Simulation summary

LaCrO3 (R-3c) / r2SCAN (remark: not the ground state) / conventional cell volume (hexagonal axes): 353.5 Å³ / number of atoms in the cell: 30 / volume per atom: 11.78 Å³
TaNb5N6 (No. 12) / PET-MAD-S 1.6 (machine-learned potential) / volume of the unit cell: 259.4 Å³ / number of formula units Z: 2
Nb2SnC MAX phase (P63/mmc) / r2SCAN / conventional cell volume (8 atoms): 127.3 Å³ / volume per atom: 15.91 Å³
3C-gallium monophosphide / PBE+D3 (remark: doubtful) / conventional cell volume: 163.7 Å³ / number of formula units Z: 4
Sc2Zn2CP2 (No. 187) / PET-OMAD-S (machine-learned potential) / volume of the conventional unit cell: 115.8 Å³ / number of formula units Z: 1 / volume per atom: 16.55 Å³
Ti5Mn4Cu (No. 123) / r2SCAN (remark: doubtful) / unit cell volume: 137.9 Å³ / number of formula units Z: 1 / volume per atom: 13.79 Å³
Nb2Co2Ni (No. 71) / r2SCAN / conventional cell volume (Z = 2): 136.2 Å³ / volume per atom: 13.62 Å³
BaSnSO2 (No. 123) / AM05 / unit cell volume (5 atoms): 91.06 Å³ / volume per atom: 18.21 Å³